DFT results

[DFT (r2SCAN)] Mn2FeB2 (manganese iron boride) in P4/mbm, No. 127: bulk modulus = 220 GPa
[DFT (r2SCAN)] Ir4PdB4 (iridium palladium boride) in P-1, No. 2: bulk modulus = 223 GPa
[DFT (r2SCAN)] V4InSnC2 (vanadium indium tin carbide) in P-6m2, No. 187: bulk modulus = 147 GPa
[DFT (r2SCAN)] alpha-cristobalite silicon dioxide: bulk modulus = 15 GPa [measured: bulk modulus 16.4 GPa (α-cristobalite, 298 K, adiabatic, Voigt-Reuss-Hill average)]
[DFT (r2SCAN)] BaCa2WN4 (barium calcium tungsten nitride) in Pmn21, No. 31: bulk modulus = 82 GPa
[DFT (r2SCAN)] BaSn2P2 (barium tin phosphide) in R-3m, No. 166: bulk modulus = 44 GPa
[DFT (r2SCAN)] Y2MgCu2 intermetallic in P4/mbm, No. 127: bulk modulus = 65 GPa
[CHGNet 0.3.0 (machine-learned potential)] Y3AsSb2 in Fmmm, No. 69: bulk modulus = 53 GPa